| compound | symmetry | functional | remark | result |
|---|---|---|---|---|
| Pb2CaCl6 | Immm, no. 71 | r2SCAN+rVV10 | - | unit cell volume (18 atoms) 484.9 Å³; volume per atom 26.94 Å³ |
| CuZnS2 | R3m | r2SCAN | - | volume of the conventional unit cell (hexagonal axes) 440.4 Å³; number of atoms in the cell 24; volume per atom 18.35 Å³ |
| Hf2CS | R3m | LDA | - | volume of the unit cell (hexagonal axes, 12 atoms) 169.7 Å³ |
| Ga4PtZn3 | P4/mmm, no. 123 | PET-OMat-S (machine-learned potential) | - | unit cell volume 132.7 Å³; number of atoms in the cell 8 |
| RhAg2CsF6 | R-3, no. 148 | r2SCAN | - | conventional cell volume (hexagonal axes, Z = 3) 529.7 Å³ |
| MnSe | I-4m2, no. 119 | SevenNet-0 (machine-learned potential) | doubtful | cell volume V 105.5 Å³; number of formula units Z 2 |
| Zn3Fe5 | Cmmm, no. 65 | r2SCAN | - | cell volume V (16 atoms) 198.7 Å³; volume per atom 12.42 Å³ |
| Mn5Ge | R32 | PBEsol | not the ground state | conventional cell volume (hexagonal axes) 195.8 Å³; number of atoms in the cell 18 |
| NiCo2Fe3 | P-3m1, no. 164 | EAM (force field) | - | cell volume V (6 atoms) 68.54 Å³; volume per atom 11.42 Å³ |
| NH4AlF4 | P42/mbc, no. 135 | r2SCAN+rVV10 | - | volume of the unit cell (Z = 4) 317.2 Å³; volume per atom 7.930 Å³ |
| ZnMgS2 | Pmc21, no. 26 | r2SCAN | - | conventional cell volume 168.6 Å³; number of formula units Z 2; volume per atom 21.08 Å³ |
| KCdClBr2 | P21/m | MACE-MPA-0 (machine-learned potential) | doubtful: it relaxed to a cell whose proportions differ from the given one's by over 8% | conventional cell volume 339.6 Å³; number of formula units Z 2; volume per atom 33.96 Å³ |